{"formula": "La4Cu2Sn5", "sg": "C2/m", "xc": "r2SCAN meta-GGA", "interband ε2 (0.5 eV)": 61, "interband ε2 (0.75 eV)": 36, "interband ε2 (1 eV)": 26, "interband ε2 (1.25 eV)": 28, "interband ε2 (1.5 eV)": 24, "interband ε2 (2 eV)": 23}
{"formula": "Ra2Cu2NpSe5", "sg": "C2/m", "xc": "r2SCAN+rVV10", "volume [Å³ per atom]": 27}
{"formula": "AlYb2PbF9", "sg": "P-1", "xc": "r2SCAN meta-GGA", "magnetisation [T]": 0.041, "spin polarisation at Fermi level [%]": -66}
{"formula": "NaZr2AsTe2", "sg": "R-3m", "xc": "r2SCAN meta-GGA", "shear modulus [GPa]": 33, "Young's modulus [GPa]": 83}